{"formula": "NaSr2ReO6", "sg": "P21/c", "xc": "r²SCAN", "electron DOS mass m_de [m_e]": 1.9, "300 K effective density of conduction-band states N_C [cm^-3]": 6.4e+19, "energy difference between the first and second conduction bands [eV]": 0.00, "hole effective mass [m_e]": 15, "hole DOS mass m_dh [m_e]": 18, "N_v at 300 K [cm^-3]": 1.9e+21}